First-principles data

formula; case; theory; E_surf [J m⁻²]
tetragonal MoSi2; (1 1 0) facet; r²SCAN; 2.30
quadruple perovskite SrCu3Sn4O12; (1 0 0) facet; r²SCAN; 2.50